Compound	Symmetry	Case	Functional	Result	experiment
Cs3FO4Se	#140	-	DFT (r2SCAN)	calculated electronic band gap 5.06 eV	-
NbTaZr	#156	under biaxial strain of -1.2% in the (0001) plane	DFT (r2SCAN)	mean density of states in a window of roughly ±0.2 eV centred on EF 1.273 states/eV per atom; Fermi velocity averaged over the Fermi surface 3.007 10⁵ m/s; E(ε) − E(0) 4.181 meV/atom; avg. in-plane stress (+ = tension) -2.755 GPa	-
Cs4S4Ti	#137	-	r²SCAN + spin-orbit coupling	VB spin splitting 0.00 meV; valence-band spin-splitting constant 0.00 eV Å; spin-splitting energy ΔE (CB) 0.00 meV; spin-splitting parameter α of the conduction band 0.00 eV Å	-
SrTm2O4	Pnma	at 600 K	DFT (r2SCAN)	force from third-order IFCs as % of that from second-order IFCs at classical thermal displacements 21; percent of heat-carrying phonon scattering due to four-phonon processes 11; off-diagonal contribution to lattice thermal conductivity in percent 18	-
Bi25MnO40	#5	-	r²SCAN+U	occupation n_6s per Bi atom 1.7; occupied Bi 6s band center relative to the valence band maximum -8.59 eV; occupation n_6p per Bi atom 1.4; occupied Bi 6p band center relative to the valence band maximum -3.77 eV; occupation n_3d per Mn atom 4.8; occupied Mn 3d band center relative to the valence band maximum -4.34 eV	-
Mg3O6W	#205	-	DFT (r2SCAN)	energy above the convex hull 73 meV/atom; atomization energy per atom 5.72 eV/atom; theoretical density 4.95 g/cm3; formation energy per atom including spin-orbit coupling -2.704 eV/atom	-
PtGeO4	C2/m	-	r²SCAN+rVV10	vibrational Helmholtz energy A_vib at 50 K 80 meV/atom; vibrational Helmholtz energy A_vib at 100 K 79 meV/atom; vibrational Helmholtz energy A_vib at 200 K 72 meV/atom; vibrational Helmholtz energy A_vib at 298 K 60 meV/atom; vibrational Helmholtz energy A_vib at 600 K -11 meV/atom; vibrational Helmholtz energy A_vib at 1000 K -159 meV/atom	-
zinc silicon phosphide	#115	-	DFT (r2SCAN)	E_f -0.35 eV/atom	ZnSiP2 (I-42d): formation enthalpy = -123.9 kJ/mol